Computed values

compound, space group, system, method, onset of empty surface states below the bulk CB edge [eV], direction-averaged surface stress (tensile positive) [N/m]
Ca4PdO6(11-20) surface, R-3c, "outermost layer Ca2O2, subsurface Ca", r²SCAN, 0.12, 0.5
cubic antiperovskite Ca3AsN(100) surface, -, "outermost layer half a plane of Ca2N, subsurface CaAs", r²SCAN, 0.49, 1.0
SrCa3Sn2(010) surface, Pmc21, "outermost layer Sr, subsurface Sn", r²SCAN, 0.17, -0.2
SrMn(SO4)2(10-14) surface, R-3, "outermost layer O, subsurface O and O", r²SCAN+U, 0.19, 1.0
Ni(BF4)F(110) surface, C2/c, "outermost layer F, subsurface B, F and F", r²SCAN+U, 0.39, 0.3
Cu2(AsO4)Cl(100) surface, P21/m, "outermost layer half a plane of Cu, subsurface Cl", r²SCAN, 0.44, 0.1
TlFe2Se2(021) surface, Cmcm, "outermost layer half a plane of Fe, subsurface Se", r²SCAN, 0.16, 0.2
Mg3VO4(10-1) surface, P2/c, "outermost layer Mg3VO4, subsurface Mg3VO4", r²SCAN+U, 1.35, 3.1